compound  space group  method  spin Hall conductivity in r2SCAN with the spin along its own flow [ħ/e S/cm]  spin Hall conductivity in r2SCAN [ħ/e S/cm]
ThPd  Cmcm, orthorhombic  r2SCAN, intrinsic part, bands filled at 300 K  316  498